Simulation summary

Task: estimate the r²SCAN result for wurtzite BeO.
Answer: sum of the elastic compliance constants s$_{11}$ and s$_{12}$ at 0 K 1.87 1/TPa, S$_{13}$ at 0 K -0.32 1/TPa and S$_{33}$ at 0 K 2.19 1/TPa

Q: What does r2SCAN+rVV10 give for rhombohedral CdSe in R3m?
A: The sum of the elastic compliance constants s$_{11}$ and s$_{12}$ at 0 K is 12.1 1/TPa, the S$_{13}$ at 0 K is -5.75 1/TPa and the S$_{33}$ at 0 K is 17.6 1/TPa.

Q: What does r²SCAN give for Cu2MgGeSe4 in I-42m?
A: The sum of the elastic compliance constants s$_{11}$ and s$_{12}$ at 0 K is 13.8 1/TPa, the S$_{13}$ at 0 K is -8.91 1/TPa and the S$_{33}$ at 0 K is 24.2 1/TPa.

Task: estimate the r²SCAN result for tetragonal Mn$_7$Pd$_9$ in I4/mmm.
Answer: sum of the elastic compliance constants s$_{11}$ and s$_{12}$ at 0 K 6.79 1/TPa, S$_{13}$ at 0 K -4.06 1/TPa and S$_{33}$ at 0 K 9.69 1/TPa